- rock-salt CdS (Fm-3m): LDA unit-cell volume 153.1 Å³, number of formula units Z 4
- WO3 (P4/nmm): PBEsol unit cell volume 111.1 Å³, number of formula units Z 2
- La<sub>4</sub>PtAu<sub>3</sub>Ge<sub>8</sub> (Cm): PET-MAD-S 1.6 (machine-learned potential) cell volume 702.0 Å³, number of atoms in the cell 32
- Rb<sub>2</sub>AgCrI<sub>6</sub> (P-3m1): SevenNet-l3i5 (machine-learned potential) cell volume 425.6 Å³, number of formula units Z 1, volume per atom 42.56 Å³
- WMo2 (I4/mmm): PBE unit cell volume (Z = 2) 95.55 Å³
- zinc-blende TaC: MACE-MPA-0 (machine-learned potential) unit cell volume 110.5 Å³, number of formula units Z 4, volume per atom 13.81 Å³
- Al<sub>5</sub>P<sub>3</sub>BiSb (R3m): BLYP unit cell volume (hexagonal axes, Z = 3) 775.6 Å³, volume per atom 25.85 Å³
- SrNi<sub>4</sub>Si (P4<sub>2</sub>/mnm): r2SCAN cell volume V (24 atoms) 367.9 Å³
- Hf3ZrSi2Te2 (P3m1): PBEsol unit-cell volume 168.3 Å³, number of formula units Z 1
- TaNbV (Imma): HSE06 volume of the conventional unit cell (12 atoms) 198.7 Å³
- Nb2C (Pnma): optB86b-vdW cell volume (12 atoms) 167.5 Å³
- FeCuSb (P4/nmm): r2SCAN volume of the conventional unit cell 95.64 Å³, number of atoms in the cell 6, volume per atom 15.94 Å³
- Ir2Pt (P-3m1): r²SCAN+rVV10 unit cell volume 43.29 Å³, number of formula units Z 1, volume per atom 14.43 Å³
- CsIn<sub>2</sub>Te<sub>4</sub> (C2/m): r²SCAN+rVV10 unit cell volume (28 atoms) 1090 Å³
- Cu<sub>8</sub>In<sub>3</sub>Sn (R3m): HSE03 cell volume (hexagonal axes, Z = 3) 550.5 Å³
- Zr<sub>3</sub>Mn<sub>8</sub>Al (Cm): r2SCAN unit cell volume 383.5 Å³, number of formula units Z 2